Task: estimate the PBE result for Fe4GaS8 [F-43m] (remark: not the ground state).
Answer: magnetic moment 6.98 μB/formula unit

Q: What does LDA give for Sc2TiBiO6 [R3] (remark: another spin order may be lower)?
A: The magnetic moment is 0.80 μB/formula unit.

Q: What does HSE06 give for Cs3LuH6 [I4/m]?
A: The magnetic moment is 0.00 μB/formula unit.

Q: What does PBEsol give for MnFe2Pt [I-4m2] (remark: not the ground state)?
A: The magnetic moment is 3.40 μB/formula unit.

Task: estimate the EV93 result for Mn6ZnSn [Pm] (remark: another spin order may be lower).
Answer: magnetic moment 0.50 μB/formula unit

Q: What does r2SCAN give for HfNi4Pd [F-43m]?
A: The magnetic moment is 1.20 μB/formula unit.

Q: What does optB86b-vdW give for BiBr2F [Cmc2_1]?
A: The magnetic moment is 0.00 μB/formula unit.

Q: What does r2SCAN give for Na2Mn3GaO8 [C2/c] (remark: another spin order may be lower)?
A: The magnetic moment is 10.00 μB/formula unit.